compound & space group & case & theory & remark & V$_{ox}$ vs. Li [V] & width of the electrochemical stability window vs. Li [V] \\
\hline
ordered Rb$_{0.5}$Li$_{0.5}$Cl & P3$_{1}$21 & metal: Li, start: crystal & r²SCAN & the crystal is unstable & 3.90 & 3.90 \\